Calculated properties

Calculations on rutile zinc fluoride (space group P4$_{2}$/mnm) with RPBE yield a highest phonon at Γ with LO-TO splitting of 454 cm⁻¹.
Calculations on 2H-SnS2 (space group P-3m1) with PBE0 yield a highest phonon at Γ with LO-TO splitting of 367 cm⁻¹.
With LDA, we obtain for zirconium silicon sulfide (ZrSiS) (space group P4/nmm) (remark: the same as without the splitting, since it is a metal in LDA) a highest phonon at Γ with LO-TO splitting of 366 cm⁻¹.